Simulation summary

DFT (r2SCAN) run on NaTiS2 (P-3m1) finished: cell volume V = 72.43 Å³, number of atoms in the cell = 4
DFT (r2SCAN) run on Eu2HfN3 (P-3m1) finished: cell volume V = 86.64 Å³, number of formula units Z = 1, volume per atom = 14.44 Å³
DFT (PBEsol) run on C1 Si1 (P3m1) finished: cell volume V = 62.01 Å³, number of atoms in the cell = 6
DFT (PBEsol) run on Ba1 Pb3 (R-3m) finished: cell volume V (hexagonal axes, 36 atoms) = 1171 Å³
DFT (r2SCAN) run on Ag1 Cu1 P4 (Pc) finished: cell volume V = 212.6 Å³, number of atoms in the cell = 12, volume per atom = 17.72 Å³
SevenNet-l3i5 (machine-learned potential) run on As2 N2 Nb3 Ta1 (Pmm2) (remark: doubtful: it relaxed to a cell whose proportions differ from the given one's by over 8%) finished: cell volume V = 114.3 Å³, number of formula units Z = 1, volume per atom = 14.29 Å³
DFT (r2SCAN) run on HfV2As (Cmcm) finished: cell volume V = 253.0 Å³, number of atoms in the cell = 16, volume per atom = 15.82 Å³
revPBE run on A15 V3Ge (Pm-3n) finished: cell volume V (Z = 2) = 109.8 Å³
DFT (PBEsol) run on C2 F4 In1 Lu3 (Cm) (remark: doubtful: two programs disagree under PBEsol) finished: cell volume V (Z = 2) = 273.3 Å³
DFT (PBEsol) run on CoNi (P-6m2) finished: cell volume V (2 atoms) = 20.76 Å³
DFT (r2SCAN) run on K5Li5Sb2 (R-3m) finished: cell volume V (hexagonal axes) = 1447 Å³, number of formula units Z = 3, volume per atom = 40.19 Å³
rev-vdW-DF2 run on 2H-SnS2 (P-3m1) finished: cell volume V = 69.55 Å³, number of formula units Z = 1, volume per atom = 23.18 Å³